DFT results

tetragonal BaSr3Ti4O12 (#123) was studied in DFT-r2SCAN, where its ΔHf equals -3.44 eV per atom.

Within DFT-r2SCAN, orthorhombic Cr10SnGe (#65) (superlattice with 1/1 periodicity) is found to have a ΔHf of 0.32 eV per atom.

rhombohedral Sn3Ge3Si4 (#160) was studied in DFT-PBEsol, where its ΔHf equals 0.10 eV per atom.

Within DFT (LDA), orthorhombic In3AlAs2Sb2 (#25) is found to have a ΔHf of -0.18 eV per atom.

Within r²SCAN+U, triclinic BaCuHg2F8 (#2) is found to have a ΔHf of -2.29 eV per atom.

Within r²SCAN+D4, rhombohedral Sb4Te3 (#166) is found to have a ΔHf of -0.08 eV per atom.

Within DFT-PBEsol, Mg2BeCd3S6 (P3m1) is found to have a ΔHf of -0.89 eV per atom.

orthorhombic Al5N3PAs (#20) was studied in DFT-HSE06, where its ΔHf equals -0.91 eV per atom.

CaAu5 (F-43m) was studied in r²SCAN+rVV10, where its ΔHf equals -0.43 eV per atom.

Within DFT-r2SCAN, Sr2Au3Ga5 (Ibam) is found to have a ΔHf of -0.62 eV per atom.

trigonal AuAlS2 (#156) was studied in DFT (LDA), where its ΔHf equals -0.68 eV per atom.

Within r²SCAN+U, Ti9O17 (P-1) is found to have a ΔHf of -3.27 eV per atom.

Within DFT-r2SCAN, monoclinic CePd2Sn2 (#11) is found to have a ΔHf of -0.80 eV per atom.

Tl4Ta2S11 (P-1) was studied in optB88-vdW, where its ΔHf equals -0.64 eV per atom.

triclinic CuAgCd2Ga2Se6 (#1) was studied in DFT-HSE06, where its ΔHf equals -0.63 eV per atom.

Within DFT-HSE06, triclinic FrCs3H4O4 (#1) is found to have a ΔHf of -1.28 eV per atom.

orthorhombic Sr2ZnRuO5 (#36) was studied in DFT-r2SCAN, where its ΔHf equals -2.13 eV per atom.

trigonal Sn3SeS2 (#164) was studied in r²SCAN+rVV10, where its ΔHf equals -0.43 eV per atom.

Cs2CdGe3S8 (P212121) was studied in r²SCAN+rVV10, where its ΔHf equals -0.84 eV per atom.

Within DFT-r2SCAN, tetragonal TlBa2TaO6 (#87) is found to have a ΔHf of -2.68 eV per atom.

orthorhombic AlRuO4 (#65) was studied in DFT-r2SCAN, where its ΔHf equals -1.97 eV per atom.

Within AM05, hexagonal Ca2PdCuP2 (#187) is found to have a ΔHf of -0.94 eV per atom.

NaTl2HoI6 (R3) was studied in r²SCAN+rVV10, where its ΔHf equals -1.20 eV per atom.

monoclinic Co6B (#13) was studied in DFT-r2SCAN, where its ΔHf equals -0.04 eV per atom.

Within DFT-r2SCAN, monoclinic Tb2Dy3S6 (#12) is found to have a ΔHf of -2.38 eV per atom.

Within DFT-HSE06, monoclinic MoTiSe3Te (#8) (remark: doubtful: it includes the strain energy of another functional's geometry) is found to have a ΔHf of -0.72 eV per atom.

triclinic AgZnSi3AsP4 (#1) was studied in DFT-r2SCAN, where its ΔHf equals -0.23 eV per atom.

trigonal Si4O7Te (#147) was studied in DFT-r2SCAN, where its ΔHf equals -2.60 eV per atom.

orthorhombic ZrTiMo (#74) was studied in DFT-r2SCAN, where its ΔHf equals -0.07 eV per atom.

orthorhombic ZrTiNi4 (#65) was studied in DFT-PBEsol, where its ΔHf equals -0.38 eV per atom.

orthorhombic SbPSe3 (#62) was studied in r²SCAN+rVV10, where its ΔHf equals -0.11 eV per atom.

trigonal HgRu2O6 (#162) was studied in DFT-r2SCAN, where its ΔHf equals -0.89 eV per atom.